r2SCAN predicts that non-crystalline Co50Ta50 (at.%) (remark: a learned potential made the glass) has a S_vib at room temperature of 4.20 k_B per atom and a vibrational zero-point energy of 29.6 meV atom⁻¹.
r²SCAN+rVV10 gives amorphous Al61Si25B14 oxide (remark: a learned potential made the glass) a S_vib at room temperature of 1.60 k_B per atom and a vibrational zero-point energy of 100 meV atom⁻¹.
r²SCAN+rVV10 gives glassy (SnO2)0.78(In2O3)0.22 (remark: a learned potential made the glass) a S_vib at room temperature of 2.48 k_B per atom and a vibrational zero-point energy of 66.0 meV atom⁻¹.
r2SCAN predicts that amorphous Cr50Al25C25 (remark: a learned potential made the glass) has a S_vib at room temperature of 2.42 k_B per atom and a vibrational zero-point energy of 61.6 meV atom⁻¹.
r²SCAN+rVV10 gives glassy Bi40O60 (at.%) (remark: a learned potential made the glass) a S_vib at room temperature of 3.61 k_B per atom and a vibrational zero-point energy of 48.2 meV atom⁻¹.
r2SCAN gives amorphous Ta40Ti36Si24 (remark: a learned potential made the glass) a S_vib at room temperature of 3.70 k_B per atom and a vibrational zero-point energy of 37.7 meV atom⁻¹.
r²SCAN+rVV10 predicts that amorphous Si58Ca42 oxide (remark: a learned potential made the glass) has a S_vib at room temperature of 2.03 k_B per atom and a vibrational zero-point energy of 88.2 meV atom⁻¹.
r²SCAN+rVV10 gives glassy (SiO2)0.734(Al2O3)0.107(P2O5)0.077(MgO)0.083 (remark: a learned potential made the glass) a S_vib at room temperature of 1.74 k_B per atom and a vibrational zero-point energy of 102 meV atom⁻¹.